r2SCAN run on K4OS (Pnna, no. 52), (121)-oriented surface finished: surface ionisation energy I at the semilocal level = 2.29 eV, surface EA (semi-local DFT) = 0.74 eV
r2SCAN+rVV10 run on MoTeO6 (P2_1, no. 4), (001)-oriented surface finished: surface ionisation energy I at the semilocal level = 9.25 eV, surface EA (semi-local DFT) = 6.61 eV
r2SCAN run on AgZn2BSe4 (I-42m), (102) surface finished: surface ionisation energy I at the semilocal level = 5.59 eV, surface EA (semi-local DFT) = 3.94 eV
r2SCAN+rVV10 run on GaClF2 (P-1, no. 2), (001)-oriented surface finished: surface ionisation energy I at the semilocal level = 8.16 eV, surface EA (semi-local DFT) = 4.59 eV